First-principles data

[AM05] ordered Mg2Si0.5Ge0.5O4 in I-4, tetragonal (remark: doubtful: it includes the strain energy of another functional's geometry): ΔE_mix vs. I-42d Mg2SiO4 and I-42d Mg2GeO4 = 4.642 meV atom⁻¹